formula	symmetry	case	method	cell volume per atom [Å^3/atom]
vacancy-ordered double perovskite cesium tellurium iodide	-	at 0.5 GPa	r²SCAN	44.9
(NO2)BrF6	C2/m	-	r2SCAN+D4	13.3